Simulation summary

Compound & Symmetry & Case & Functional & Result \\
\hline
Sc2GeBr2 & R-3m & at 300 K & r2SCAN+rVV10 & median phonon group velocity (heat-carrying modes, minimum-κ direction) 1.2 km s⁻¹; median heat-carrier lifetime in the least thermally conductive direction 39 ps \\
CaZrN2 & R-3m & - & derived from AMSET without the carriers' screening of phonons (r2SCAN's bands fitted to HSE06's, with spin-orbit coupling), and from the phonons' Boltzmann equation (r2SCAN) & p-type zT_max at 600 K with κ_lat extrapolated from 300 K 0.066 \\